Computed values

G₀W₀@r2SCAN gives orthorhombic NiGe a G0W0 quasiparticle lifetime of electrons 2 eV above the Fermi level of 9.1 fs, an electron inelastic mean free path λ at 2 eV in the G0W0 approximation of 7.4 nm, an electron inelastic mean free path λ at 5 eV in the G0W0 approximation of 1.7 nm, an inelastic lifetime τ of 2 eV holes in the G0W0 approximation of 9.4 fs and an inelastic scattering length of holes at 2 eV in the G0W0 approximation of 1.0 nm. G₀W₀@r2SCAN gives Sc3NCl3 (space group I4_132, No. 214) (start: r²SCAN) a G0W0 quasiparticle lifetime of electrons 2 eV above the Fermi level of 2.8 fs, an electron inelastic mean free path λ at 2 eV in the G0W0 approximation of 0.3 nm and an electron inelastic mean free path λ at 5 eV in the G0W0 approximation of 0.2 nm.